Simulation summary

β-WB in Cmcm was studied in PET-OMAD-S (machine-learned potential), where its volume of the unit cell (8 atoms) equals 82.29 Å³ and its volume per atom equals 10.29 Å³. hexagonal CrMnP in P-62m was studied in DFT-r2SCAN, where its unit-cell volume (9 atoms) equals 117.8 Å³. V3Zn in Cmmm was studied in DFT-HSE06, where its volume of the conventional unit cell (8 atoms) equals 106.2 Å³ and its volume per atom equals 13.28 Å³. trigonal BaPt6B4 in P-3m1 was studied in DFT-r2SCAN, where its cell volume (11 atoms) equals 176.2 Å³. DyCuSi in P63/mmc was studied in DFT-PBEsol, where its cell volume V equals 108.7 Å³ and its number of formula units Z equals 2. rhombohedral B5P2As2Sb in R3m was studied in GFN1-xTB (tight binding), where its unit-cell volume (hexagonal axes) equals 398.8 Å³ and its number of atoms in the cell equals 30. Within WC, rhombohedral AuAgBr6 in R-3 (remark: doubtful: it relaxed to a cell whose proportions differ from the given one's by over 8%) is found to have a cell volume V (hexagonal axes) of 614.1 Å³ and a number of atoms in the cell of 24. orthorhombic HfAsTe in Immm was studied in r2SCAN+D4, where its conventional cell volume equals 278.2 Å³ and its number of formula units Z equals 4.